- orthorhombic TaSbO₄ (Pna2₁): DFT-r2SCAN E_above_hull 0.0 meV atom⁻¹, cohesive energy (E_coh) 6.07 eV per atom, density ρ 7.49 g/cm³, SOC-corrected formation energy -2.414 eV per atom; vs measured: density = 7.53 g/cm³ (stibiotantalite)
- trigonal ZrP₂O₆F₂ (P3̄m1): r2SCAN+rVV10 E_above_hull 0.0 meV atom⁻¹, cohesive energy (E_coh) 5.89 eV per atom, density ρ 3.24 g/cm³
- BaCeS3 (Pnma): r2SCAN+rVV10 E_above_hull 19 meV atom⁻¹, cohesive energy (E_coh) 5.40 eV per atom, density ρ 4.39 g/cm³
- wurtz-kesterite Li₂CoSnS₄: DFT-r2SCAN E_above_hull 0.0 meV atom⁻¹, cohesive energy (E_coh) 3.79 eV per atom, density ρ 3.13 g/cm³, SOC-corrected formation energy -0.918 eV per atom; vs measured: density = 3.139 g/cm³ (monoclinic, calculated from X-ray cell)
- cubic (NH₄)₂TeBr₆ (Fm3̄m): r2SCAN+rVV10 E_above_hull 0.0 meV atom⁻¹, cohesive energy (E_coh) 2.89 eV per atom, density ρ 3.55 g/cm³, SOC-corrected formation energy -0.549 eV per atom
- C20H24CdCl2N8 (P-1): r2SCAN+rVV10 E_above_hull 166 meV atom⁻¹, cohesive energy (E_coh) 4.73 eV per atom, density ρ 1.67 g/cm³
- monoclinic C₆H₂KN₃O₇ (P2₁/m): r2SCAN+rVV10 E_above_hull 652 meV atom⁻¹, cohesive energy (E_coh) 4.89 eV per atom, density ρ 2.11 g/cm³
- Cr3Ti3Nb2O16 (P1): r2SCAN+U E_above_hull 113 meV atom⁻¹, density ρ 4.44 g/cm³
- rhombohedral ZnInGaO₄ (R3m): DFT-r2SCAN E_above_hull 22 meV atom⁻¹, cohesive energy (E_coh) 4.46 eV per atom, density ρ 6.40 g/cm³; vs measured: ZnInGaO4 (amorphous): density = 5.9 g/cm³ (film, X-ray reflectivity)
- monoclinic KFe(SeO₄)₂ (C2/m): r2SCAN+U E_above_hull 0.0 meV atom⁻¹, density ρ 3.51 g/cm³
- monoclinic Rb₃K₃CrCl₈ (C2/m): r2SCAN+U+rVV10 E_above_hull 45 meV atom⁻¹, density ρ 2.38 g/cm³
- Tl3TmSe3 (P21/m): r2SCAN+rVV10 (remark: 4f levels left out) E_above_hull 6 meV atom⁻¹, density ρ 7.91 g/cm³, SOC-corrected formation energy -1.047 eV per atom
- SrAtF (P4/nmm): r2SCAN+rVV10 E_above_hull 0.0 meV atom⁻¹, density ρ 6.23 g/cm³, SOC-corrected formation energy -2.955 eV per atom
- triclinic C₁₃H₁₄O₃S (P1̄): r2SCAN+rVV10 E_above_hull 157 meV atom⁻¹, cohesive energy (E_coh) 4.90 eV per atom, density ρ 1.44 g/cm³
- monoclinic NaSrBeF₅ (C2/c): DFT-r2SCAN E_above_hull 76 meV atom⁻¹, cohesive energy (E_coh) 5.00 eV per atom, density ρ 3.33 g/cm³
- MnHClF2 (P21/m): r2SCAN+U+rVV10 E_above_hull 49 meV atom⁻¹, density ρ 3.23 g/cm³
- triclinic C₂₆H₂₀B₂F₈N₈Pd (P1̄): r2SCAN+rVV10 E_above_hull 237 meV atom⁻¹, cohesive energy (E_coh) 5.22 eV per atom, density ρ 1.91 g/cm³
- orthorhombic Cs₂MgBr₃Cl (Immm): r2SCAN+rVV10 E_above_hull 11 meV atom⁻¹, cohesive energy (E_coh) 3.35 eV per atom, density ρ 3.92 g/cm³
- trigonal Ca₂SnSe₃ (P3̄m1): r2SCAN+rVV10 E_above_hull 48 meV atom⁻¹, cohesive energy (E_coh) 4.34 eV per atom, density ρ 4.56 g/cm³, SOC-corrected formation energy -1.663 eV per atom
- triclinic C₁₆H₁₀F₈I₂O₃S (P1̄): r2SCAN+rVV10 E_above_hull 338 meV atom⁻¹, cohesive energy (E_coh) 4.73 eV per atom, density ρ 2.42 g/cm³, SOC-corrected formation energy -0.525 eV per atom
- cubic Cs₃TeF (Pm3̄m): r2SCAN+rVV10 E_above_hull 0.0 meV atom⁻¹, cohesive energy (E_coh) 3.12 eV per atom, density ρ 4.70 g/cm³, SOC-corrected formation energy -1.969 eV per atom
- ScSe2 (P-1): r2SCAN+rVV10 E_above_hull 107 meV atom⁻¹, cohesive energy (E_coh) 4.75 eV per atom, density ρ 4.46 g/cm³
- Cs2KCa2Br7 (I4/mmm): r2SCAN+rVV10 E_above_hull 43 meV atom⁻¹, cohesive energy (E_coh) 3.61 eV per atom, density ρ 3.44 g/cm³
- triclinic C₁₆H₁₂F₃NO₂ (P1̄): r2SCAN+rVV10 E_above_hull 362 meV atom⁻¹, cohesive energy (E_coh) 5.07 eV per atom, density ρ 1.52 g/cm³
- Ba4CePu3O12 (Cm): r2SCAN+U E_above_hull 17 meV atom⁻¹, density ρ 7.85 g/cm³
- C26H18I2N2Pd (P-1): r2SCAN+rVV10 E_above_hull 184 meV atom⁻¹, cohesive energy (E_coh) 5.30 eV per atom, density ρ 2.15 g/cm³, SOC-corrected formation energy -0.003 eV per atom
- monoclinic CsPu₂F₈ (C2/m): DFT-r2SCAN E_above_hull 0.0 meV atom⁻¹, cohesive energy (E_coh) 5.20 eV per atom, density ρ 7.10 g/cm³, SOC-corrected formation energy -3.898 eV per atom
- monoclinic KCu₂IBr₂ (P2₁/m): r2SCAN+rVV10 E_above_hull 12 meV atom⁻¹, cohesive energy (E_coh) 3.10 eV per atom, density ρ 4.61 g/cm³, SOC-corrected formation energy -0.824 eV per atom
- tetragonal RbCaBr₂Cl (P4/mbm): r2SCAN+rVV10 E_above_hull 23 meV atom⁻¹, cohesive energy (E_coh) 3.80 eV per atom, density ρ 3.20 g/cm³
- monoclinic C₂₀H₁₄BN (P2₁): r2SCAN+rVV10 E_above_hull 192 meV atom⁻¹, cohesive energy (E_coh) 5.51 eV per atom, density ρ 1.39 g/cm³
- monoclinic KFePt₃O₈ (Cm): DFT-r2SCAN E_above_hull 0.0 meV atom⁻¹, cohesive energy (E_coh) 4.51 eV per atom, density ρ 8.55 g/cm³, SOC-corrected formation energy -1.044 eV per atom
- monoclinic SrGeN₂ (P2₁/c): DFT-r2SCAN E_above_hull 30 meV atom⁻¹, cohesive energy (E_coh) 4.52 eV per atom, density ρ 5.14 g/cm³